{"compound": "RhAl6Ge2", "space_group": "P-62m", "method": "DFT-PBEsol", "cell volume (Z = 1) [Å³]": 146.8, "volume per atom [Å³]": 16.31}
{"compound": "Fe2CrO4", "space_group": "P4122", "method": "r2SCAN+U", "cell volume [Å³]": 301.3, "number of atoms in the cell": 28}
{"compound": "trigonal Hf2Zr2NbS10", "space_group": "P3m1", "method": "r2SCAN+D3(BJ)", "cell volume (15 atoms) [Å³]": 326.9}
{"compound": "monoclinic TaNb3B3C", "space_group": "Cm", "method": "N12", "cell volume (Z = 2) [Å³]": 176.0}
{"compound": "tetragonal LuAuO", "space_group": "P4/nmm", "method": "SevenNet-l3i5+D3(BJ) (machine-learned potential)", "cell volume (6 atoms) [Å³]": 98.53}
{"compound": "tetragonal Rb5CuO2Te", "space_group": "P4/mmm", "method": "MACE-MPA-0 (machine-learned potential)", "cell volume (9 atoms) [Å³]": 301.2}
{"compound": "monoclinic RbPb2Cl5", "space_group": "P2_1/c", "method": "BLYP", "cell volume (32 atoms) [Å³]": 1200}
{"compound": "monoclinic NaCuO2", "space_group": "C2/m", "method": "DFT-r2SCAN", "cell volume [Å³]": 91.04, "number of atoms in the cell": 8}
{"compound": "hexagonal MnPtGa", "space_group": "P63/mmc", "method": "rVV10", "cell volume [Å³]": 92.40, "number of atoms in the cell": 6, "volume per atom [Å³]": 15.40}
{"compound": "rock salt NaBr", "space_group": "Fm-3m", "method": "DFT-r2SCAN", "cell volume [Å³]": 208.7, "number of formula units Z": 4}
{"compound": "monoclinic KTlZn2Cl8", "space_group": "C2/m", "method": "r2SCAN+rVV10", "cell volume (24 atoms) [Å³]": 641.0}
{"compound": "rhombohedral LaPdCuGa", "space_group": "R3m", "method": "HISS+SOC", "cell volume (hexagonal axes) [Å³]": 246.1, "number of atoms in the cell": 12, "volume per atom [Å³]": 20.51}
{"compound": "ThCr2Si2-type SrCo2P2", "space_group": "I4/mmm", "method": "TPSS", "cell volume [Å³]": 163.6, "number of formula units Z": 2, "volume per atom [Å³]": 16.36}
{"compound": "monoclinic DyHfF7", "space_group": "P2_1", "method": "DFT-r2SCAN", "cell volume [Å³]": 274.9, "number of atoms in the cell": 18}
{"compound": "monoclinic Cd2ZnS3", "space_group": "C2", "method": "PET-OMat-S+D3(BJ) (machine-learned potential)", "cell volume [Å³]": 554.8, "number of formula units Z": 4}
{"compound": "tetragonal Zr2AgCd", "space_group": "P4/mmm", "method": "DFT-PBEsol", "cell volume [Å³]": 79.07, "number of atoms in the cell": 4}